compound & symmetry & system & theory & transition-state energy for N$_2$ dissociation (MLIP energies and geometries) [eV] & ΔE$_{ads}$ of undissociated N$_2$ (relaxed and computed with an ML potential) [eV] & N$_2$ dissociation final-state energy E$_{FS}$ (adjacent fragments, ML potential energies and geometries) [eV] \\
\hline
ZrMoP & P$\bar{6}$2m & (11$\bar{2}$1) face & PET-MAD & -0.99 & -1.77 & -1.94 \\